Simulation summary

- monoclinic Hf$_{2}$ZrSnSe$_{8}$ (C2/m): rVV10 DOS near E$_{F}$ (about ±0.4 eV) 0.263 states/eV per atom
- double perovskite Ba$_{2}$MnMoO$_{6}$: HSE06, on the structure from r²SCAN+U, of the electrons alone, at long wavelengths linear birefringence 0.000, refractive index n 2.171
- monoclinic Na$_{3}$Mg$_{2}$P$_{5}$O$_{16}$ (P2/c), 300 K: DFT-r2SCAN median mean free path of heat carriers 9.8 nm, κ-weighted median phonon speed 2.6 km/s, median lifetime of heat-carrying phonons 3.4 ps
- HfO2 (Pca21), vacancy of Hf next to a vacancy of O: PBE0 (remark: v_Hf–v_O(-4) may not be converged) trap level E$_{t}$ − E$_{v}$ (3-/4-) 5.88 eV
- Cs3BiBr6 (P42/m): r²SCAN+rVV10 V$_{zz}$ at the Bi nucleus -5.09 ×10²¹ V/m², quadrupole asymmetry parameter for bismuth 0.14, Bi quadrupolar coupling magnitude 52.0 MHz, highest Bi NQR frequency 8.65 MHz
- monoclinic MgCu$_{2}$In$_{2}$S$_{5}$ (Cm): DFT-HSE06 calculated bandgap 1.30 eV
- tetragonal La$_{2}$FeAlO$_{6}$ (I4/m), +1.5% (001) biaxial strain: HISS (remark: not the ground state) calculated bandgap 4.52 eV
- hexagonal Ca$_{5}$Mg$_{19}$Si$_{12}$ (P-62m): DFT-r2SCAN calcium 3d density of states at the Fermi energy per eV per calcium atom 0.078, silicon 3p density of states at the Fermi energy per eV per silicon atom 0.17
- zinc blende ZnTe, +0.75% shear, axes [110] and [001]: DFT-PBEsol strain energy 0.154 meV per atom, shear stress τ 0.244 GPa
- rhombohedral Y$_{2}$VCo$_{16}$ (R3m): DFT-r2SCAN yttrium 4d density of states at the Fermi energy per eV per yttrium atom 0.57, vanadium 3d density of states at the Fermi energy per eV per vanadium atom 1.20, cobalt 3d density of states at the Fermi energy per eV per cobalt atom 0.82
- tetragonal Zn$_{3}$S$_{2}$Te (I-4m2), -1.5% uniaxial deformation along [001]: r²SCAN-L strain energy 2.261 meV per atom, σ$_{uniaxial}$ (tensile > 0) -0.727 GPa
- tetragonal Sr$_{2}$SbH (P4/nmm): r²SCAN+rVV10 Sr root mean square displacement (1D RMSD) at 0 K 0.045 Å, Sb root mean square displacement (1D RMSD) at 0 K 0.040 Å, H root mean square displacement (1D RMSD) at 0 K 0.143 Å